Computed values

Crystal & Symmetry & Method & SOC-included electronic gap at the HSE06 level [eV] & E$_{inv}$ (HSE06, negative for inverted bands) [eV] & HSE06 topological band gap [eV] \\
\hline
potassium auride & P6$_{3}$/mmc, hexagonal & HSE06 with spin-orbit coupling & 0.00 & -1.99 & 0.00 \\